First-principles data

PBEsol run on ordered Ba0.25Ca0.75Te in Pm-3m (remark: without LO-TO splitting) finished: top zone-centre optical mode = 157 1/cm
r²SCAN+rVV10 run on NbWMo2Te8 in Pmm2 finished: ΔH_f = -0.30 eV/atom
PET-OMAD-S (machine-learned potential) run on chalcopyrite BeSiN2 in I-42d finished: ΔH_f = -1.37 eV/atom
r²SCAN+rVV10 run on LaI2Br in Cmcm finished: energy above the convex hull = 8 meV per atom, cohesion energy = 4.10 eV/atom, density = 5.30 g/cm^3, DFT+SOC formation energy = -1.928 eV/atom
r2SCAN run on MoS3 in P63 finished: computed band gap E_g = 0.58 eV
r2SCAN run on NiIrCu2 in P4mm finished: electric field gradient (EFG) V_zz at nickel nuclei = -0.23 ×10²¹ V/m², η_Q(Ni) = 0.00
HSE06 run on GaAlP2 in P-4m2, (112) surface, ending in GaAlP2 over GaAlP2, from the bulk band edges finished: surface ionization energy = 5.99 eV
r²SCAN + SOC run on SrCaCdO2Cl2 in Cm finished: SOC-induced valence-band spin splitting = 2 meV, conduction-band spin splitting Δ_c = 0.00 meV
r²SCAN+U run on Ni(VO)2(PO4)2·4H2O in I4/m finished: ΔH_f = -1.81 eV/atom
r²SCAN+rVV10 run on Ag2ZnSb in P2/m finished: ΔH_f = 0.00 eV/atom
r2SCAN run on HfTaN in C2/m finished: density of states at the Fermi level with spin-orbit coupling = 0.18 per eV per atom, atomization energy per atom with SOC = 7.32 eV/atom
r2SCAN run on Fe2AlB2 MAB phase finished: ΔH_f = -0.32 eV/atom
r2SCAN run on BeAs2 in P21/c finished: Be-projected mean phonon frequency = 496 1/cm, As-projected mean phonon frequency = 187 1/cm
r2SCAN run on LiV2B6 in P6/mmm finished: first-neighbor distance r(B–B) = 1.72 angstrom, NN Li–B separation = 2.30 angstrom, NN V–B separation = 2.30 angstrom
r2SCAN run on Ba2PdZn4Si3 in P-4m2 finished: DOS(E_F) = 0.24 per eV per atom
r²SCAN + SOC run on antiperovskite Mn3CuN in Pm-3m finished: Cu orbital moment for magnetization along the a axis = 0.018 μ_B